Computed values

Al₄OsMn (P4/mmm, No. 123)
functional: DFT (r2SCAN)
total magnetic moment: 0.00 μB per formula unit

Pd₆YCaB (F-43m, No. 216)
functional: DFT (r2SCAN)
total magnetic moment: 0.00 μB per formula unit

CoPd (R-3m)
functional: DFT (PBE)
total magnetic moment: 2.14 μB per formula unit

ThCeO₄ (Pmmn, No. 59)
functional: DFT (r2SCAN)
total magnetic moment: 0.00 μB per formula unit

CsCl-type InSb (Pm-3m)
functional: DFT (r2SCAN)
total magnetic moment: 0.00 μB per formula unit

vacancy-ordered double perovskite cesium hexachlorostannate(IV)
functional: r²SCAN+rVV10
total magnetic moment: 0.00 μB per formula unit

Bi₂K (Cmcm, No. 63)
functional: r²SCAN+rVV10
total magnetic moment: 0.00 μB per formula unit

Ba₂GeVS₆ (P-3m1, No. 164)
functional: DFT (PBE)
remark: another spin order may be lower
total magnetic moment: 1.0 μB per formula unit

GaInS₂ (P6₃mc, No. 186)
functional: r²SCAN+rVV10
total magnetic moment: 0.00 μB per formula unit

V₅HfZn₅BO₂₁ (P1, No. 1)
functional: r²SCANh
total magnetic moment: 0.00 μB per formula unit

dithallium pentasulfide (Tl₂S₅) (P2₁2₁2₁, No. 19)
functional: r²SCAN+rVV10
total magnetic moment: 0.00 μB per formula unit

Bi₂IrRhZr₂ (P-4m2, No. 115)
functional: r²SCAN+rVV10
total magnetic moment: 0.00 μB per formula unit